{"compound": "(NO2)BF4", "space_group": "P1, #1", "method": "optB86b-vdW", "conventional cell volume (Z = 1) [Å³]": 96.40}
{"compound": "C20H14", "space_group": "P2_1, #4", "method": "r2SCAN+rVV10", "volume of the conventional unit cell (Z = 2) [Å³]": 641.2}
{"compound": "B2NP", "space_group": "P3m1, #156", "method": "PBE", "cell volume [Å³]": 35.40, "number of formula units Z": 1}
{"compound": "FeNi4 intermetallic", "space_group": "I4/m, #87", "method": "MEAM (force field)", "conventional cell volume (10 atoms) [Å³]": 111.9}
{"compound": "Li4NBr", "space_group": "R-3m, #166", "method": "LAK", "volume of the conventional unit cell (hexagonal axes, 18 atoms) [Å³]": 248.7}
{"compound": "ZrRhNiCu intermetallic", "space_group": "Pmmm, #47", "method": "PET-OMAD-S (machine-learned potential)", "cell volume V [Å³]": 55.14, "number of formula units Z": 1}
{"compound": "Sn5S4Te", "space_group": "R-3m, #166", "method": "r2SCAN+rVV10", "unit cell volume (hexagonal axes) [Å³]": 765.3, "number of atoms in the cell": 30}
{"compound": "cesium rubidium indium iodide CsRb2InI6", "space_group": "R3, #146", "method": "r2SCAN", "unit-cell volume (hexagonal axes, Z = 3) [Å³]": 1576}
{"compound": "Be3Zn3S4Te2", "space_group": "P3m1, #156", "method": "PBEsol", "unit cell volume [Å³]": 231.7, "number of atoms in the cell": 12}
{"compound": "Ca2Rh3Zn intermetallic", "space_group": "R-3m, #166", "method": "PBEsol", "unit-cell volume (hexagonal axes) [Å³]": 311.5, "number of atoms in the cell": 18, "volume per atom [Å³]": 17.30}
{"compound": "Mg2Pb", "space_group": "Fm-3m", "method": "PET-OMat-S (machine-learned potential)", "volume of the conventional unit cell [Å³]": 330.2, "number of atoms in the cell": 12}
{"compound": "Ga2NP", "space_group": "P-4m2, #115", "method": "r2SCAN", "unit cell volume [Å³]": 123.0, "number of formula units Z": 2}
{"compound": "Pt4Se3S", "space_group": "I-42m", "method": "r2SCAN", "unit cell volume [Å³]": 334.1, "number of formula units Z": 2}
{"compound": "Fe3Pb2 intermetallic", "space_group": "R-3m, #166", "method": "r2SCAN", "volume of the conventional unit cell (hexagonal axes) [Å³]": 537.3, "number of atoms in the cell": 30, "volume per atom [Å³]": 17.91}
{"compound": "MgHgTe2", "space_group": "Pmn21", "method": "r2SCAN+rVV10", "cell volume V [Å³]": 272.3, "number of atoms in the cell": 8, "volume per atom [Å³]": 34.04}
{"compound": "BeZn4STe4", "space_group": "I-4, #82", "method": "PBEsol", "cell volume V [Å³]": 494.6, "number of formula units Z": 2}